r2SCAN run on AlGaIn6N6As2 (space group Cm) finished: average DOS within approximately ±0.4 eV of the Fermi level = 0.076 states/eV per atom
r2SCAN run on AuLa2PdPt (space group P21/m) finished: V/N = 24.1 Å^3/atom
r2SCAN run on Cl7Na2Sn2Tl (space group Imm2) finished: electronic band gap at the r2SCAN level without SOC = 2.12 eV
r2SCAN run on Ca2Sc4As3O2 (space group I4/mmm) finished: shortest Sc–O bond length = 2.15 Å, shortest Ca–O bond length = 2.42 Å, shortest Sc–As bond length = 2.78 Å
HSE06 + spin-orbit coupling run on BeHgS2 (space group Pna21), hole transport finished: peak τ-scaled power factor σS²/τ at room temperature = 8.6 ×10¹⁰ W/(m K² s), peak τ-scaled power factor σS²/τ at 600 K = 26 ×10¹⁰ W/(m K² s), peak τ-scaled power factor σS²/τ at 900 K = 41 ×10¹⁰ W/(m K² s)
r2SCAN run on CoHf2Nb (space group P4/mmm) finished: partial DOS of Hf 5d states at EF per eV and Hf atom = 0.71, partial DOS of Nb 4d states at EF per eV and Nb atom = 0.88, partial DOS of Co 3d states at EF per eV and Co atom = 0.25
PBEsol run on PdPt2Sc2Zr (space group C2/c), +2% isotropic strain within the (001) plane finished: V/N = 18.8 Å^3/atom
r2SCAN run on Ni12P7V2 (space group P-6) finished: shortest Ni–P bond length = 2.13 Å, shortest V–P bond length = 2.66 Å
mBEEF run on CoMn (space group Pmma), (001) biaxial strain, ε∥ = +1%, ε⊥ = 0 finished: average DOS within approximately ±0.2 eV of the Fermi level = 0.799 states/eV per atom, average electron speed at the Fermi level = 3.251 10⁵ m/s, strain energy = 3.920 meV atom⁻¹, mean in-plane stress (negative in compression) = 6.837 GPa
r²SCAN+U shifted to the HSE06 gap run on Bi2MnO6Zn (space group P4mm) finished: n⊥c (λ = 589 nm) = 2.77, index of refraction for c-polarized light (589 nm) = 2.48
r²SCAN+rVV10 with HSE06 band edges run on cubic K2O(111) deposited on tetragonal BaTe3(100) finished: VBO (K2O − BaTe3) = 0.58 eV, CBO (K2O − BaTe3) = 2.42 eV
SOGGA11 run on Fe4NiPd3 (space group I4/mmm) finished: average DOS within approximately ±0.2 eV of the Fermi level = 0.681 states/eV per atom, spin polarization P close to the Fermi level = -48.15 %, maximum local spin moment = 2.766 μ_B
a dielectric-dependent hybrid + spin-orbit coupling run on BiInO3/LaLuO3 on LaLuO3(001) finished: VBO (BiInO3 − LaLuO3) = 0.479 eV, theoretical band gap Eg of BiInO3 = 3.300 eV, theoretical band gap Eg of LaLuO3 = 6.562 eV
r2SCAN run on CuMnNp2O8 (space group Cmmm) finished: μ_Cu = -0.62 μ_B, μ_Mn = 3.18 μ_B, μ_Np = 1.38 μ_B
r2SCAN run on Nb2Pt3 (space group I4/mmm), with the lattice vectors of Hf2Pt3 (remark: without LO-TO splitting) finished: maximum zone-center phonon frequency (no LO-TO splitting) = 195 cm-1
r²SCAN+U run on Bi3CuO6 (space group P21) finished: distance to the convex hull = 114 meV atom⁻¹, mass density = 8.61 g/cm^3, formation energy with SOC = -0.975 eV/atom
PBEsol+SOC run on PdS2V (space group P-6m2) finished: theoretical VBM–CBM gap = 0.00 eV
r2SCAN run on FePt4 (space group I4/m), (110) surface, ending in half a plane of Fe over Pt finished: surface formation energy = 2.11 J m⁻²
HSE06 run on MgMn5Cl12 (space group C2/m) finished: theoretical VBM–CBM gap = 4.63 eV
LAK run on AlP5Zn2 (space group I-4) finished: E_form = -0.42 eV/atom
r2SCAN run on B2MnRh5 (space group Immm) finished: V/N = 12.3 Å^3/atom
r2SCAN run on Ca19Sr(115) (space group P4/mmm), terminated by Ca19Sr over Ca19Sr finished: vacuum work function = 3.04 eV
r2SCAN run on BaHf3N4(0001) (space group P63/mmc) finished: vacuum work function = 2.83 eV
DD-r²SCANH with spin-orbit coupling run on O24RhTa9 (space group P1) finished: excess of the smallest direct bandgap over the fundamental bandgap at the DD-r2SCANH level = 0.02 eV